formula & space group & functional & remark & magnetic moment per atom [Bohr magnetons per atom] \\
\hline
AlCsSe$_{2}$ & No. 15 & r2SCAN+rVV10 & - & 0.00 \\
Ga$_{2}$FeGe & No. 136 & r2SCAN+rVV10 & - & 0.25 \\
RbIn3Br4 & P-1 & r2SCAN+rVV10 & - & 0.00 \\
MgRb$_{2}$Sb$_{4}$O$_{12}$ & No. 162 & r2SCAN+rVV10 & - & 0.00 \\
Sb$_{2}$TeSe$_{2}$ & No. 160 & rev-vdW-DF2 & - & 0.00 \\
SiS$_{4}$ & No. 141 & r2SCAN+rVV10 & - & 0.00 \\
CsMgBr₃ (cesium magnesium tribromide) & P6₃/mmc & r2SCAN meta-GGA & - & 0.00 \\
Y$_{2}$CaO$_{3}$Te & No. 136 & r2SCAN meta-GGA & - & 0.00 \\
Na3TbHg2Pb2 & Fmmm & r2SCAN meta-GGA & 4f moments left out & 0.00 \\
MnCuO$_{3}$ & No. 8 & r2SCAN meta-GGA & - & 0.40 \\
ZrPSe & No. 129 & r2SCAN meta-GGA & - & 0.00 \\
Sr3BN3 & P4/mmm & r2SCAN meta-GGA & - & 0.00 \\
NbTiInO$_{6}$ & No. 102 & HSE06 hybrid DFT & - & 0.00 \\
CuLuBaSe$_{3}$ & No. 63 & DFT (PBE) & - & 0.00 \\
Heusler SnZrRh$_{2}$ & No. 225 & DFT (PBE) & - & 0.00 \\
Sc(IO3)3 & R-3 & r2SCAN+rVV10 & - & 0.00 \\
BaGe$_{2}$S$_{5}$ & No. 8 & r2SCAN meta-GGA & - & 0.00 \\
Fe$_{2}$Ba$_{3}$PoO$_{5}$ & No. 123 & r2SCAN meta-GGA & - & 0.00 \\
PtCoI$_{6}$ & No. 148 & r2SCAN+U+rVV10 & - & 0.00 \\
Pb$_{2}$Cs$_{2}$Si$_{4}$O$_{11}$ & No. 5 & r2SCAN meta-GGA & - & 0.00 \\
Tl$_{2}$S & No. 157 & r2SCAN+rVV10 & - & 0.00 \\
Mg5Hg3Sb & P63/mcm & DFT (PBEsol) & - & 0.00 \\
pyrite-type NiS2 & Pa-3 & r2SCAN meta-GGA & - & 0.00 \\
GaAgTe$_{2}$ & No. 122 & HSEsol & - & 0.00 \\
SnCuZr$_{6}$ & No. 225 & DFT (PBEsol) & - & 0.00 \\
TlBe2(BO3)F2 & R32 & r2SCAN+rVV10 & - & 0.00 \\
Os$_{2}$Te$_{3}$Se & No. 148 & r2SCAN meta-GGA & - & 0.00 \\
Ti6Al2H & P-3m1 & r2SCAN meta-GGA & - & 0.00 \\
Hf$_{2}$ThYN$_{5}$ & No. 8 & DFT (PBEsol) & - & 0.00 \\
LiZr2Pb & F-43m & r2SCAN meta-GGA & - & 0.90 \\
Au$_{2}$La & No. 74 & r2SCAN+rVV10 & - & 0.00 \\
AlScMg$_{2}$O$_{5}$ & No. 160 & r2SCAN meta-GGA & - & 0.00 \\